First-principles data

With PET-OMat-S+D3(BJ) (machine-learned potential), we obtain for cubic krypton (Kr) [Fm-3m, cubic] a conventional cell volume of 207.7 Å³, a number of atoms in the cell of 4 and a volume per atom of 51.93 Å³.
Calculations on trigonal PdIn2Te3 [P-3m1, trigonal] with DFT (r2SCAN) yield a cell volume of 161.1 Å³ and a number of formula units Z of 1.
Calculations on trigonal MnSnCl6 [P312, trigonal] with WC (remark: not the ground state) yield a unit cell volume (8 atoms) of 182.5 Å³.
With PBE+D3(BJ), we obtain for trigonal Ga2S2Se [P-3m1, trigonal] a volume of the unit cell (5 atoms) of 113.3 Å³.
With DFT-LDA, we obtain for orthorhombic Sc2PtSi [Amm2, orthorhombic] a cell volume V (8 atoms) of 140.5 Å³.
With DFT (PBEsol), we obtain for ScSb [P63/mmc] a volume of the conventional unit cell of 99.97 Å³ and a number of formula units Z of 2.
Calculations on CrB-type LaGa with DFT (r2SCAN) yield a volume of the conventional unit cell of 224.5 Å³, a number of formula units Z of 4 and a volume per atom of 28.06 Å³.
Calculations on trigonal CsPr(TeO3)2 [P-3m1, trigonal] with r2SCAN+rVV10 yield a unit cell volume (Z = 1) of 257.7 Å³.
With DFT (r2SCAN), we obtain for TiSi2-type titanium digermanide a unit cell volume of 379.6 Å³, a number of formula units Z of 8 and a volume per atom of 15.81 Å³.
Calculations on tetragonal Fe6CoMnNi2 [P4mm, tetragonal] with DFT (PBEsol) (remark: doubtful) yield a unit cell volume (10 atoms) of 106.9 Å³.
With DFT (r2SCAN), we obtain for trigonal SrMgZn4P4 [P-3m1, trigonal] a conventional cell volume (Z = 1) of 188.5 Å³.
With rev-vdW-DF2, we obtain for tetragonal Au3InSb2 [I4/mmm, tetragonal] a conventional cell volume (Z = 2) of 286.7 Å³.
Calculations on orthorhombic Ba3Mg3Zn8 [Immm, orthorhombic] with DFT (r2SCAN) yield a volume of the unit cell of 665.8 Å³ and a number of formula units Z of 2.
Calculations on Ag8Cd4ZrSi3S16 [I-4m2] with r2SCANh yield a cell volume of 1462 Å³, a number of atoms in the cell of 64 and a volume per atom of 22.84 Å³.
Calculations on Li4I3Cl [Pm-3m] with PET-OMAD-S (machine-learned potential) yield a unit cell volume of 189.6 Å³ and a number of formula units Z of 1.
With PET-OMAD-S (machine-learned potential), we obtain for tetragonal HfZr2C3 [I4/mmm, tetragonal] a cell volume V of 150.8 Å³, a number of formula units Z of 2 and a volume per atom of 12.57 Å³.